Calculated properties

HSE06 predicts that BaOs2O6 [P-31m, trigonal] has a volume of the conventional unit cell (9 atoms) of 135.3 Å³ and a volume per atom of 15.03 Å³.
r2SCAN+rVV10 predicts that alpha-HC(NH2)2SnI3 [Amm2, orthorhombic] has a volume of the conventional unit cell of 493.9 Å³ and a number of atoms in the cell of 24.
r²SCAN gives Pd2AsSe3 [P21] a volume of the conventional unit cell (Z = 2) of 237.5 Å³ and a volume per atom of 19.79 Å³.
r2SCAN+rVV10 predicts that CoPtNi6 [P-6m2] has a volume of the conventional unit cell of 89.23 Å³ and a number of formula units Z of 1.
r²SCAN predicts that Ca2Zr3S8 [R-3m, rhombohedral] has a volume of the conventional unit cell (hexagonal axes) of 952.4 Å³ and a number of atoms in the cell of 39.
r²SCAN predicts that MgRhAgIn [F-43m, cubic] has a volume of the conventional unit cell (16 atoms) of 271.4 Å³ and a volume per atom of 16.96 Å³.
HSE06 gives ZrNbAs2 [P63mc] a volume of the conventional unit cell (8 atoms) of 151.7 Å³.
optB88-vdW gives RuIr [R-3m, rhombohedral] a volume of the conventional unit cell (hexagonal axes, Z = 3) of 85.50 Å³ and a volume per atom of 14.25 Å³.